Simulation summary

According to the Boltzmann equation for a metal (r2SCAN, scaled by Ziman's formula, with PBEsol's spin-orbit correction), HfSiSe in #129 has an electrical resistivity due to phonon scattering at 77 K in the Ziman approximation, using r2SCAN with any correction for spin-orbit interaction of 2.17 μΩ·cm. According to the Boltzmann equation for a metal (r2SCAN, scaled by Ziman's formula, with PBEsol's spin-orbit correction), WTc2Si in Fm-3m has an electrical resistivity due to phonon scattering at 77 K in the Ziman approximation, using r2SCAN with any correction for spin-orbit interaction of 3.39 μΩ·cm. According to the Boltzmann equation for a metal (r2SCAN, scaled by Ziman's formula, with PBEsol's spin-orbit correction), Ir2PtInSn2 in #38 (spin-orbit: if heavy) has an electrical resistivity due to phonon scattering at 77 K in the Ziman approximation, using r2SCAN with any correction for spin-orbit interaction of 2.32 μΩ·cm. At the the Boltzmann equation for a metal (r2SCAN, scaled by Ziman's formula, with PBEsol's spin-orbit correction) level, Mg2HfN2 in #166 (spin-orbit: if heavy) shows an electrical resistivity due to phonon scattering at 77 K in the Ziman approximation, using r2SCAN with any correction for spin-orbit interaction of 1.20 μΩ·cm.